Calculated properties

According to TASK, zirconium oxide (ZrO2) (P4_2/nmc) (sheared by +1.5% between the [100] and [001] axes) (remark: doubtful) has a harmonic mean of the directional hole effective masses of 1.681 m₀.

According to TPSS, hafnium(IV) sulfide (HfS2) (Pca2_1) has a harmonic mean of the directional hole effective masses of 0.374 m₀.